Simulation summary

crystal, symmetry, method, result
KLiBeCl4, P21/m, r2SCAN meta-GGA, electron effective mass along a direction 8° from the reciprocal axis c* 0.45 mₑ; electron effective mass m_e* along the b direction 0.47 mₑ; electron effective mass along a direction 8° from [100] 0.48 mₑ
C12H22O6Zn, P-1, r²SCAN+rVV10, effective mass of electrons at an angle of 18° to [1−10] 2.0 mₑ; m_e* at 12° from c 6.5 mₑ; electron effective mass along a direction 30° from [100] 16 mₑ
AgTeO4, P21/c, r2SCAN meta-GGA, effective mass of electrons at an angle of 12° to [10−1] 0.66 mₑ; effective mass of electrons at an angle of 9° to [101] 1.1 mₑ; electron effective mass m_e* along the b direction 1.6 mₑ
ZnCrPa2O8, C2/m, r2SCAN meta-GGA, electron effective mass along a 4.7 mₑ; electron effective mass m_e* along the b direction 22 mₑ